{"formula": "CdZnO2", "sg": "P4/mmm", "xc": "vdW-DF-C09", "cell volume V [Å³]": 47.74, "number of formula units Z": 1}
{"formula": "CaYPd2", "sg": "R3", "xc": "r2SCAN", "unit-cell volume (hexagonal axes) [Å³]": 842.4, "number of formula units Z": 9}
{"formula": "NaInO2", "sg": "R-3m", "xc": "PBEsol", "volume of the conventional unit cell (hexagonal axes, 12 atoms) [Å³]": 148.9}
{"formula": "rock-salt NaF", "xc": "PET-OMat-S+D3(BJ) (machine-learned potential)", "volume of the conventional unit cell [Å³]": 98.76, "number of atoms in the cell": 8, "volume per atom [Å³]": 12.35}
{"formula": "HfZr3O8", "sg": "Pmm2", "xc": "PET-OMat-S (machine-learned potential)", "cell volume V [Å³]": 255.9, "number of formula units Z": 1}
{"formula": "RuCu2Al3", "sg": "P4/mmm", "xc": "PET-OMat-S (machine-learned potential)", "conventional cell volume [Å³]": 80.47, "number of formula units Z": 1, "volume per atom [Å³]": 13.41}
{"formula": "Rb2NaMgF6", "sg": "Fm-3m", "xc": "HSE06", "unit-cell volume [Å³]": 624.6, "number of formula units Z": 4}
{"formula": "Nb6ON5", "sg": "I4/mmm", "xc": "r2SCAN", "unit cell volume (24 atoms) [Å³]": 304.8}
{"formula": "Mo2As3", "sg": "C2/m", "xc": "PBEsol", "volume of the conventional unit cell [Å³]": 337.8, "number of atoms in the cell": 20}
{"formula": "Co5Ga6", "sg": "Immm", "xc": "r2SCAN", "cell volume [Å³]": 272.8, "number of formula units Z": 2}
{"formula": "YMgIn", "sg": "P-62m", "xc": "r2SCAN", "volume of the conventional unit cell (Z = 3) [Å³]": 228.2}
{"formula": "NbRhGe", "sg": "F-43m", "xc": "PBEsol", "volume of the conventional unit cell [Å³]": 206.1, "number of atoms in the cell": 12}
{"formula": "La6CuAuAl6Si4", "sg": "P-62m", "xc": "PBEsol", "volume of the conventional unit cell [Å³]": 390.9, "number of formula units Z": 1}
{"formula": "ZrNbFe2Ir2Ga2", "sg": "P-4m2", "xc": "PBEsol", "unit-cell volume (8 atoms) [Å³]": 114.3}
{"formula": "Hf3Mo2CrN6", "sg": "P3m1", "xc": "PBEsol", "remark": "not the ground state", "volume of the unit cell [Å³]": 126.5, "number of formula units Z": 1}
{"formula": "GeSe2", "sg": "P4_2/nmc", "xc": "r2SCAN+D3(BJ)", "unit cell volume (Z = 2) [Å³]": 153.5, "volume per atom [Å³]": 25.58}
{"formula": "TaNbMn", "sg": "Imma", "xc": "SevenNet-l3i5 (machine-learned potential)", "unit cell volume (Z = 4) [Å³]": 192.8, "volume per atom [Å³]": 16.07}
{"formula": "Ba2SrZn", "sg": "P4/mmm", "xc": "r2SCAN", "volume of the unit cell (Z = 1) [Å³]": 188.2}
{"formula": "Cu3La2AlO6", "sg": "C2/m", "xc": "r2SCAN", "unit-cell volume [Å³]": 357.7, "number of atoms in the cell": 24, "volume per atom [Å³]": 14.91}
{"formula": "ScGaN2", "sg": "Pna2_1", "xc": "MACE-MPA-0 (machine-learned potential)", "cell volume [Å³]": 208.7, "number of formula units Z": 4}
{"formula": "Pb5MgSe3S3", "sg": "P4/mmm", "xc": "HSE06", "cell volume V (12 atoms) [Å³]": 323.2}
{"formula": "BaZnSe2", "sg": "P3m1", "xc": "PBE", "cell volume (Z = 1) [Å³]": 138.6, "volume per atom [Å³]": 34.64}
{"formula": "Hf4GaSi", "sg": "I422", "xc": "WC", "cell volume [Å³]": 226.3, "number of atoms in the cell": 12, "volume per atom [Å³]": 18.85}
{"formula": "Mn2FePtNiPd7", "sg": "Cm", "xc": "r2SCAN", "unit-cell volume [Å³]": 344.3, "number of formula units Z": 2}
{"formula": "Ta2IrCo3Ni2", "sg": "Cmmm", "xc": "PBEsol", "conventional cell volume [Å³]": 196.3, "number of formula units Z": 2}
{"formula": "HgSiO3", "sg": "R32", "xc": "r2SCAN", "unit-cell volume (hexagonal axes) [Å³]": 320.6, "number of atoms in the cell": 30}
{"formula": "TmInO3", "sg": "R32", "xc": "r2SCAN", "unit cell volume (hexagonal axes) [Å³]": 398.7, "number of atoms in the cell": 30, "volume per atom [Å³]": 13.29}
{"formula": "PbGe7", "sg": "P3m1", "xc": "SCAN", "unit-cell volume [Å³]": 199.8, "number of atoms in the cell": 8, "volume per atom [Å³]": 24.98}
{"formula": "ZrCuSb", "sg": "P6_3/mmc", "xc": "r2SCAN", "unit-cell volume (Z = 2) [Å³]": 114.8}
{"formula": "ZnAl2O4 spinel", "xc": "HSE06", "unit cell volume (56 atoms) [Å³]": 527.5}
{"formula": "RbKAuBi", "sg": "Ama2", "xc": "r2SCAN+rVV10", "volume of the conventional unit cell (Z = 4) [Å³]": 582.6}
{"formula": "Zr3Ti3Sn2P", "sg": "P-62m", "xc": "HSE06", "unit-cell volume [Å³]": 172.0, "number of atoms in the cell": 9}